When the (100) surface of Tl2PbGeS4 (P21/c) (ending in Tl over S) is calculated with r2SCAN+rVV10, the surface energy is 0.28 J/m². When BaIn2Al2 (P4/nmm, tetragonal) is calculated with r²SCAN, the resistivity times mean free path along worst axis is 104 ×10⁻¹⁶ Ω m². When an interstitial Li atom (Li(i)) in glassy Si33.33O66.67 is calculated with HSE06 (remark: this method missed its lab check; a learned potential made the glass; HSE06 spreads holes too much in silica), the standard deviation over sites of the vertical level above valence band (charge 0 to +1) is 0.41 eV. We ran r²SCAN on Ca2CuAg (P4/mmm, tetragonal) and found that its colour CIELAB (L*) is 84, its colour CIELAB (a*) is -4, its colour CIELAB (b*) is 19 and its colour CIELAB (C*) is 19. When Nb3In on amorphous ZrO2 is calculated with r²SCAN (remark: a learned potential made the glass), the work function of the parted electrode is 3.997 eV and the unrelaxed work of separation is 1.819 J/m². When Ti3VAl2 (Cmmm) is calculated with r²SCAN, the resistivity times mean free path along worst axis is 38.6 ×10⁻¹⁶ Ω m² and the spin polarisation of current is -29 %. When VRuCoAl (P4mm) (on the lattice of VRuCoGa) is calculated with mBEEF, the density of states within about 0.2 eV of the Fermi level is 0.499 states/eV per atom, the mean Fermi velocity is 1.958 10⁵ m/s, the spin polarisation near the Fermi level is 85.54 % and the largest spin moment on one atom is 1.092 μB. We ran r2SCAN+rVV10 on Fm-3m LaBi(100) on Pnma Mg2SiO4(100) (remark: this method failed a lab check: work of separation) and found that its work of separation is 1.08 J/m².